Ba3Ge2N2 (P21/m) was studied in r2SCAN meta-GGA, where its resistivity ρ at 300 K equals 64.9 μΩ-cm.

D019 WCo3 (P63/mmc) (+3% biaxial strain in the (10-10) plane, other dimensions held) was studied in CHGNet 0.3.0 (machine-learned potential) (remark: without LO-TO splitting), where its highest phonon wavenumber at q = 0 (without LO–TO splitting) equals 189 cm⁻¹.

Within r2SCAN meta-GGA, the (001) surface of Mn2BaGe2 (I4/mmm) (outermost layer a half layer of Ba, subsurface Ge) is found to have a vertical relaxation of surface barium (negative towards the centre of the slab) of -0.18 angstrom.

In9Ag2Rb (I41/amd) was studied in r2SCAN meta-GGA, where its formation energy per atom equals -0.08 eV atom⁻¹.